Q: What does DFT-r2SCAN give for rhombohedral Ca$_{3}$Ta$_{3}$MoN$_{8}$ (space group R-3m)?
A: The E$_{hull}$ is 91 meV per atom, the crystal binding energy relative to isolated atoms is 6.17 eV/atom, the total DOS at the Fermi energy is 0.24 per eV per atom, the unrenormalised electronic heat capacity coefficient is 8.5 mJ/(mol K²), the ρ is 7.69 g/cc and the formation energy E$_{f}$ calculated with spin–orbit coupling (SOC) is -1.231 eV/atom.

Task: estimate the r²SCAN+rVV10 result for Y8Ge3Se3S (space group R-3m).
Answer: E$_{hull}$ 68 meV per atom, crystal binding energy relative to isolated atoms 5.48 eV/atom, total DOS at the Fermi energy 0.33 per eV per atom, unrenormalised electronic heat capacity coefficient 11.9 mJ/(mol K²) and ρ 5.23 g/cc

Q: What does DFT-r2SCAN give for orthorhombic TaRu$_{3}$P$_{2}$ (space group Pmc2$_{1}$)?
A: The E$_{hull}$ is 13 meV per atom, the crystal binding energy relative to isolated atoms is 6.26 eV/atom, the total DOS at the Fermi energy is 0.54 per eV per atom, the unrenormalised electronic heat capacity coefficient is 7.62 mJ/(mol K²), the ρ is 11.12 g/cc and the formation energy E$_{f}$ calculated with spin–orbit coupling (SOC) is -0.649 eV/atom.

Q: What does DFT-r2SCAN give for cubic Sc$_{3}$IrO (space group Pm-3m)?
A: The E$_{hull}$ is 116 meV per atom, the crystal binding energy relative to isolated atoms is 6.11 eV/atom, the total DOS at the Fermi energy is 1.01 per eV per atom, the unrenormalised electronic heat capacity coefficient is 11.95 mJ/(mol K²), the ρ is 7.21 g/cc and the formation energy E$_{f}$ calculated with spin–orbit coupling (SOC) is -1.706 eV/atom.

Task: estimate the DFT-r2SCAN result for Zr3TaN2 (space group Cmcm).
Answer: E$_{hull}$ 83 meV per atom, crystal binding energy relative to isolated atoms 7.03 eV/atom, total DOS at the Fermi energy 0.37 per eV per atom, unrenormalised electronic heat capacity coefficient 5.22 mJ/(mol K²), ρ 8.70 g/cc and formation energy E$_{f}$ calculated with spin–orbit coupling (SOC) -1.259 eV/atom

Task: estimate the DFT-r2SCAN result for orthorhombic V$_{2}$Co$_{3}$Pt$_{3}$ (space group Pmmm).
Answer: E$_{hull}$ 59 meV per atom, crystal binding energy relative to isolated atoms 5.41 eV/atom, total DOS at the Fermi energy 0.70 per eV per atom, unrenormalised electronic heat capacity coefficient 13.12 mJ/(mol K²), ρ 13.68 g/cc and formation energy E$_{f}$ calculated with spin–orbit coupling (SOC) -0.336 eV/atom

Task: estimate the r²SCAN+rVV10 result for monoclinic Li3Cr2UTe6 (space group C2/m, monoclinic).
Answer: E$_{hull}$ 32 meV per atom, crystal binding energy relative to isolated atoms 3.63 eV/atom, total DOS at the Fermi energy 0.09 per eV per atom, unrenormalised electronic heat capacity coefficient 2.4 mJ/(mol K²), ρ 6.18 g/cc and formation energy E$_{f}$ calculated with spin–orbit coupling (SOC) -0.833 eV/atom

Task: estimate the DFT-r2SCAN result for orthorhombic CrMnPt$_{2}$ (space group Pmmm).
Answer: E$_{hull}$ 30 meV per atom, crystal binding energy relative to isolated atoms 5.13 eV/atom, total DOS at the Fermi energy 0.53 per eV per atom, unrenormalised electronic heat capacity coefficient 4.96 mJ/(mol K²), ρ 14.24 g/cc and formation energy E$_{f}$ calculated with spin–orbit coupling (SOC) -0.597 eV/atom

Task: estimate the r²SCAN+rVV10 result for Sn2BiTe (space group I41/amd).
Answer: E$_{hull}$ 63 meV per atom, crystal binding energy relative to isolated atoms 3.07 eV/atom, total DOS at the Fermi energy 0.46 per eV per atom, unrenormalised electronic heat capacity coefficient 4.36 mJ/(mol K²), ρ 7.68 g/cc and formation energy E$_{f}$ calculated with spin–orbit coupling (SOC) -0.068 eV/atom

Task: estimate the DFT-r2SCAN result for Ti3Rh2IrGa3 (space group P-62m).
Answer: E$_{hull}$ 109 meV per atom, crystal binding energy relative to isolated atoms 5.24 eV/atom, total DOS at the Fermi energy 0.39 per eV per atom, unrenormalised electronic heat capacity coefficient 8.19 mJ/(mol K²), ρ 9.28 g/cc and formation energy E$_{f}$ calculated with spin–orbit coupling (SOC) -0.730 eV/atom

Task: estimate the DFT-r2SCAN result for monoclinic Ba$_{8}$NiAu$_{2}$Zn (space group P2/m).
Answer: E$_{hull}$ 65 meV per atom, crystal binding energy relative to isolated atoms 2.71 eV/atom, total DOS at the Fermi energy 0.81 per eV per atom, unrenormalised electronic heat capacity coefficient 22.8 mJ/(mol K²), ρ 4.63 g/cc and formation energy E$_{f}$ calculated with spin–orbit coupling (SOC) -0.266 eV/atom

Task: estimate the r²SCAN+rVV10 result for monoclinic CsAm$_{2}$Cl$_{8}$ (space group C2/m).
Answer: E$_{hull}$ 16 meV per atom, crystal binding energy relative to isolated atoms 3.71 eV/atom, total DOS at the Fermi energy 0.63 per eV per atom, unrenormalised electronic heat capacity coefficient 16.2 mJ/(mol K²), ρ 5.15 g/cc and formation energy E$_{f}$ calculated with spin–orbit coupling (SOC) -2.252 eV/atom

Q: What does DFT-r2SCAN give for tetragonal Sc$_{2}$Ni$_{9}$Sn (space group P4/mmm)?
A: The E$_{hull}$ is 41 meV per atom, the crystal binding energy relative to isolated atoms is 4.72 eV/atom, the total DOS at the Fermi energy is 0.72 per eV per atom, the unrenormalised electronic heat capacity coefficient is 20.4 mJ/(mol K²), the ρ is 8.19 g/cc and the formation energy E$_{f}$ calculated with spin–orbit coupling (SOC) is -0.285 eV/atom.

Q: What does r²SCAN+rVV10 give for orthorhombic PtAuInTe$_{3}$ (space group Cmcm)?
A: The E$_{hull}$ is 76 meV per atom, the crystal binding energy relative to isolated atoms is 3.64 eV/atom, the total DOS at the Fermi energy is 0.33 per eV per atom, the unrenormalised electronic heat capacity coefficient is 4.68 mJ/(mol K²), the ρ is 9.87 g/cc and the formation energy E$_{f}$ calculated with spin–orbit coupling (SOC) is -0.270 eV/atom.

Q: What does DFT-r2SCAN give for tetragonal Hf$_{6}$PdCu (space group I4/mmm)?
A: The E$_{hull}$ is 42 meV per atom, the crystal binding energy relative to isolated atoms is 5.98 eV/atom, the total DOS at the Fermi energy is 0.75 per eV per atom, the unrenormalised electronic heat capacity coefficient is 14.16 mJ/(mol K²), the ρ is 13.05 g/cc and the formation energy E$_{f}$ calculated with spin–orbit coupling (SOC) is -0.210 eV/atom.

Task: estimate the r²SCAN+U result for LiLa4Mn3O12 (space group P-1).
Answer: E$_{hull}$ 0.0 meV per atom, total DOS at the Fermi energy 0.05 per eV per atom, unrenormalised electronic heat capacity coefficient 2.2 mJ/(mol K²) and ρ 6.60 g/cc

Task: estimate the DFT-r2SCAN result for Ba2In5Ge3 (space group P-4m2).
Answer: E$_{hull}$ 67 meV per atom, crystal binding energy relative to isolated atoms 3.17 eV/atom, total DOS at the Fermi energy 0.32 per eV per atom, unrenormalised electronic heat capacity coefficient 7.6 mJ/(mol K²) and ρ 6.36 g/cc

Task: estimate the DFT-r2SCAN result for tetragonal CaMnNiGe$_{2}$ (space group I-4m2).
Answer: E$_{hull}$ 28 meV per atom, crystal binding energy relative to isolated atoms 4.05 eV/atom, total DOS at the Fermi energy 0.39 per eV per atom, unrenormalised electronic heat capacity coefficient 4.60 mJ/(mol K²) and ρ 5.75 g/cc

Q: What does DFT-r2SCAN give for MgRu2Zn (space group P4mm)?
A: The E$_{hull}$ is 89 meV per atom, the crystal binding energy relative to isolated atoms is 3.99 eV/atom, the total DOS at the Fermi energy is 0.31 per eV per atom, the unrenormalised electronic heat capacity coefficient is 2.92 mJ/(mol K²) and the ρ is 8.36 g/cc.

Task: estimate the DFT-r2SCAN result for cubic AgPt$_{4}$Se$_{8}$ (space group F-43m).
Answer: E$_{hull}$ 36 meV per atom, crystal binding energy relative to isolated atoms 3.91 eV/atom, total DOS at the Fermi energy 0.43 per eV per atom, unrenormalised electronic heat capacity coefficient 13.3 mJ/(mol K²), ρ 8.37 g/cc and formation energy E$_{f}$ calculated with spin–orbit coupling (SOC) -0.378 eV/atom

Task: estimate the DFT-r2SCAN result for orthorhombic RhPdGe$_{2}$ (space group Pmc2$_{1}$).
Answer: E$_{hull}$ 0.0 meV per atom, crystal binding energy relative to isolated atoms 4.84 eV/atom, total DOS at the Fermi energy 0.30 per eV per atom, unrenormalised electronic heat capacity coefficient 2.84 mJ/(mol K²) and ρ 9.44 g/cc

Q: What does DFT-r2SCAN give for orthorhombic La$_{2}$Ag$_{3}$Al (space group Fmmm)?
A: The E$_{hull}$ is 45 meV per atom, the crystal binding energy relative to isolated atoms is 3.67 eV/atom, the total DOS at the Fermi energy is 0.80 per eV per atom, the unrenormalised electronic heat capacity coefficient is 11.28 mJ/(mol K²) and the ρ is 7.09 g/cc.

Q: What does DFT-r2SCAN give for orthorhombic BiCu$_{6}$Se$_{6}$ (space group Pnma)?
A: The E$_{hull}$ is 28 meV per atom, the crystal binding energy relative to isolated atoms is 3.35 eV/atom, the total DOS at the Fermi energy is 0.29 per eV per atom, the unrenormalised electronic heat capacity coefficient is 8.8 mJ/(mol K²), the ρ is 6.81 g/cc and the formation energy E$_{f}$ calculated with spin–orbit coupling (SOC) is -0.197 eV/atom.

Q: What does r²SCAN+rVV10 give for YIn2SnSe4 (space group P2/m)?
A: The E$_{hull}$ is 126 meV per atom, the crystal binding energy relative to isolated atoms is 3.94 eV/atom, the total DOS at the Fermi energy is 0.30 per eV per atom, the unrenormalised electronic heat capacity coefficient is 5.68 mJ/(mol K²), the ρ is 5.82 g/cc and the formation energy E$_{f}$ calculated with spin–orbit coupling (SOC) is -0.950 eV/atom.